Q: What does optB86b-vdW give for Ag2Au4In (Cm) (remark: doubtful: it includes the strain energy of another functional's geometry)?
A: The mixing energy relative to Ag6In and Au6In in the C2/m structure is -43.62 meV per atom.